Simulation summary

r²SCAN gives sillimanite (Al₂SiO₅) in Pnma a stiffness coefficient c44 of 76.9 GPa, a stiffness coefficient c55 of 85.7 GPa and a stiffness coefficient c66 of 119 GPa.
r2SCAN+rVV10 predicts that PtAu2Sb6 in P-31m has a stiffness coefficient c11 of 139 GPa, a stiffness coefficient c12 of 73.9 GPa, a stiffness coefficient c13 of 69.4 GPa, a stiffness coefficient c33 of 111 GPa, a stiffness coefficient c44 of 39.1 GPa and a stiffness coefficient c15 of -5.0 GPa.